trigonal KSn2H (space group P3m1) by r2SCAN meta-GGA → volume per atom 28.7 Å³ per atom
monoclinic RbBr7 (space group Cm) by r2SCAN+rVV10 → calculated min. direct gap 1.70 eV